Computed values

r2SCAN+rVV10 run on triclinic C20H18F8I2N4O2 (P-1) finished: theoretical Eg^dir (with SOC) = 3.74 eV